Computed values

Task: estimate the r2SCAN with spin–orbit coupling result for C17H15ClO2S in P-1.
Answer: Eg (r2SCAN+SOC) 3.44 eV

Task: estimate the r2SCAN with spin–orbit coupling result for triclinic C8H6ClN3O in P-1, #2.
Answer: Eg (r2SCAN+SOC) 3.49 eV

Task: estimate the r2SCAN with spin–orbit coupling result for orthorhombic K2CuBr3 in Pnma, #62.
Answer: Eg (r2SCAN+SOC) 2.47 eV

Q: What does r2SCAN with spin–orbit coupling give for triclinic C24H26N2O2Si2 in P-1, #2?
A: The Eg (r2SCAN+SOC) is 2.53 eV.

Task: estimate the r2SCAN with spin–orbit coupling result for hexagonal LiBaBi in P6_3/mmc, #194.
Answer: Eg (r2SCAN+SOC) 0.41 eV

Task: estimate the r2SCAN with spin–orbit coupling result for tetragonal La2NTeF in I-4m2, #119.
Answer: Eg (r2SCAN+SOC) 2.04 eV

Task: estimate the r2SCAN with spin–orbit coupling result for orthorhombic Ba2Al2O5 in Imma, #74.
Answer: Eg (r2SCAN+SOC) 3.22 eV

Task: estimate the r2SCAN with spin–orbit coupling result for monoclinic Ba(BrO3)2 in C2/c, #15.
Answer: Eg (r2SCAN+SOC) 4.87 eV

Task: estimate the r2SCAN with spin–orbit coupling result for orthorhombic NaH2SeI in Pmma, #51.
Answer: Eg (r2SCAN+SOC) 3.89 eV

Task: estimate the r2SCAN with spin–orbit coupling result for frolovite (Ca[B(OH)4]2).
Answer: Eg (r2SCAN+SOC) 6.45 eV

Task: estimate the r2SCAN with spin–orbit coupling result for monoclinic C16H36Ag2N4O5 in C2, #5.
Answer: Eg (r2SCAN+SOC) 4.25 eV

Task: estimate the r2SCAN with spin–orbit coupling result for orthorhombic TlCuZrS3 in Cmcm, #63.
Answer: Eg (r2SCAN+SOC) 0.88 eV

Q: What does r2SCAN with spin–orbit coupling give for trigonal AgZnAlF6 in P-31c, #163?
A: The Eg (r2SCAN+SOC) is 2.95 eV.